Calculated properties

interface of Si1−xGex (x = 0.53125) with Si1−xGex (x = 0.90625), (001) orientation, at the in-plane lattice constant of Si0.875Sn0.125 | HSE06+SOC | conduction-band edge of Si0.09375Ge0.90625 above that of Si0.46875Ge0.53125 0.244 eV | valence-band edge of Si0.46875Ge0.53125 above that of Si0.09375Ge0.90625 -0.355 eV | calculated energy gap of Si0.46875Ge0.53125 0.912 eV | calculated energy gap of Si0.09375Ge0.90625 0.801 eV